Sb₂SeS₂ in Pnma, Se monovacancy (VSe), in the growth regime where the defect forms most readily / r²SCAN+rVV10 with HSE06 band edges (remark: further charges may be stable; By its imaginary polar vibration the perfect crystal would distort at 0 K, and these numbers are for the undistorted form) / formation energy for E_F in the middle of the band gap: 0.93 eV